Crystal & Space group & Method & Remark & Result \\
\hline
corundum-type Mg$_4$Ta$_2$O$_9$ & - & DFT (r2SCAN) & - & driving force (−ΔE) for reaction with solid Si 0.94 eV per Si atom; first-step silicon uptake by weight of starting material 12.9 % \\
double perovskite Gd$_2$ZnTiO$_6$ & - & DFT (r2SCAN) & the crystal is unstable & driving force (−ΔE) for reaction with solid Si 3.23 eV per Si atom \\
Sr$_2$GdNbO$_6$ & P2$_1$/c, No. 14 & DFT (r2SCAN) & - & driving force (−ΔE) for reaction with solid Si 1.50 eV per Si atom; first-step silicon uptake by weight of starting material 5.9 % \\